## Y8SnBi5 (space group I-4), 119Sn Mössbauer spectrum
r2SCAN+rVV10 results
isomer shift at Sn nuclei (CaSnO<sub>3</sub> or SnO<sub>2</sub> standard): 1.78 mm/s
Mössbauer quadrupole splitting of tin: -0.42 mm/s
electric field gradient V<sub>zz</sub> at Sn: 5.01 ×10²¹ V/m²
Sn-site field-gradient asymmetry parameter: 0.00